Calculated properties

Crystal, Method, Remark, Result
trigonal Te(101̄0)/trigonal Hf₂N₂S(011̄1) heterostructure, r2SCAN+rVV10 with HSE06 band edges, -, valence band offset ΔE_v (positive if lower in Hf₂N₂S) 0.561 eV; conduction band offset ΔE_c (positive if lower in Hf₂N₂S) -0.777 eV
tetragonal MgSiAs₂(110)/tetragonal CdGeAs₂(110) heterostructure, r2SCAN+rVV10, this method missed its lab check, valence band offset ΔE_v (positive if lower in CdGeAs₂) -0.60 eV; conduction band offset ΔE_c (positive if lower in CdGeAs₂) 0.73 eV
"hexagonal ZnO(101̄0)/6H SiC(101̄0) heterostructure, coincidence cell 3", r2SCAN+rVV10 with HSE06 band edges, -, valence band offset ΔE_v (positive if lower in SiC) -1.11 eV; conduction band offset ΔE_c (positive if lower in SiC) -1.50 eV
rhombohedral CdCN₂(011̄2)/HfO₂(010) (Pbca) heterostructure, r2SCAN+rVV10 with HSE06 band edges, -, valence band offset ΔE_v (positive if lower in HfO₂) 1.95 eV; conduction band offset ΔE_c (positive if lower in HfO₂) -0.46 eV
tetragonal AlInP₂(100) [zincblende (110)]/cubic ZnSe(110) heterostructure, r2SCAN+rVV10 with HSE06 band edges, -, valence band offset ΔE_v (positive if lower in ZnSe) 0.386 eV; conduction band offset ΔE_c (positive if lower in ZnSe) 0.231 eV
scheelite ZrGeO₄(001)/cubic Sc₄C₃(100) heterostructure, r2SCAN+rVV10 with HSE06 band edges, -, valence band offset ΔE_v (positive if lower in Sc₄C₃) -4.53 eV; conduction band offset ΔE_c (positive if lower in Sc₄C₃) 0.327 eV
Fm-3m NaCl(100) on R-3 CaSnO3(0001), r2SCAN+rVV10 with HSE06 band edges, -, valence band offset ΔE_v (positive if lower in CaSnO₃) -0.422 eV; conduction band offset ΔE_c (positive if lower in CaSnO₃) 1.46 eV
hexagonal AgCoO₂(0001)/hexagonal WSe₂(0001) heterostructure, r2SCAN+rVV10 with HSE06 band edges, -, valence band offset ΔE_v (positive if lower in WSe₂) -0.140 eV; conduction band offset ΔE_c (positive if lower in WSe₂) 1.24 eV
cubic BaSe(100)/M-GdNbO₄(110) heterostructure, r2SCAN+rVV10 with HSE06 band edges, 4f levels left out, valence band offset ΔE_v (positive if lower in GdNbO₄) 2.08 eV; conduction band offset ΔE_c (positive if lower in GdNbO₄) -0.44 eV
tetragonal KInTe₂(100)/stannite-type Cu₂CdSnTe₄(101) heterostructure, r2SCAN+rVV10 with HSE06 band edges, -, valence band offset ΔE_v (positive if lower in Cu₂CdSnTe₄) -0.97 eV; conduction band offset ΔE_c (positive if lower in Cu₂CdSnTe₄) 0.13 eV
tetragonal CdGeAs₂(110)/tetragonal CdSiAs₂(110) heterostructure, r2SCAN+rVV10, not checked against measurements, valence band offset ΔE_v (positive if lower in CdSiAs₂) 0.23 eV; conduction band offset ΔE_c (positive if lower in CdSiAs₂) -0.76 eV
cubic ZnS(100)/monoclinic BiO₂(100) heterostructure, r2SCAN+rVV10 with HSE06 band edges, -, valence band offset ΔE_v (positive if lower in BiO₂) 1.49 eV; conduction band offset ΔE_c (positive if lower in BiO₂) 2.59 eV
hexagonal CaIn₂P₂(0001)/cubic BAs(111)B heterostructure, r2SCAN+rVV10 with HSE06 band edges, -, valence band offset ΔE_v (positive if lower in BAs) 0.37 eV; conduction band offset ΔE_c (positive if lower in BAs) -0.24 eV
R-3 CaMgC2O6(10-14) on P42/mnm SnO2(100), r2SCAN+rVV10 with HSE06 band edges, -, valence band offset ΔE_v (positive if lower in SnO₂) 0.237 eV; conduction band offset ΔE_c (positive if lower in SnO₂) 4.58 eV
chalcopyrite CuAlTe₂(110)/tetragonal AlInAs₂(100) [zincblende (110)] heterostructure, r2SCAN+rVV10 with dielectric-dependent hybrid r2SCAN band edges, not checked against measurements, valence band offset ΔE_v (positive if lower in AlInAs₂) 0.22 eV; conduction band offset ΔE_c (positive if lower in AlInAs₂) 0.86 eV
cubic ScNiSb(110)/orthorhombic GeSe(001) heterostructure, r2SCAN+rVV10 with HSE06 band edges, -, valence band offset ΔE_v (positive if lower in GeSe) 0.04 eV; conduction band offset ΔE_c (positive if lower in GeSe) -0.93 eV